Within PBEsol, TiNiSi (F-43m) (+2.4% uniaxial strain along [001]) is found to have a m_h* (harmonic average over directions) of 1.083 mₑ, a total energy per atom referenced to zero strain of 5.204 meV/atom and a uniaxial stress σ (positive in tension) of 5.075 GPa.
Within PBE, Sn3SiO8 (C2/m) is found to have a m_h* (harmonic average over directions) of 1.539 mₑ.